r2SCAN+U, quasi-harmonic to first order, at constant pressure, with the electrons' part, if any gives NaO3 (Imm2) a heat capacity at constant pressure at 300 K by r2SCAN+U of 81.6 J/(mol K).